{"formula": "VCrPdAu", "sg": "I-4m2", "xc": "r²SCAN", "bulk modulus B0 [GPa]": 146}